Computed values

We ran r2SCAN+rVV10 on Ga2Cd4HgSe8 [I-4m2] and found that its cell volume is 809.1 Å³ and its number of formula units Z is 2.
We ran GGA-PBEsol on Cs4GaBr5 [I4] and found that its unit cell volume is 862.1 Å³ and its number of atoms in the cell is 20.
We ran DFT-LDA on ZnMg3O4 [Cm] and found that its volume of the unit cell is 349.0 Å³, its number of formula units Z is 4 and its volume per atom is 10.91 Å³.
When Ba2TcSe4 [I4/mmm] is calculated with PET-OMAD-S (machine-learned potential), the unit cell volume is 380.0 Å³ and the number of atoms in the cell is 14.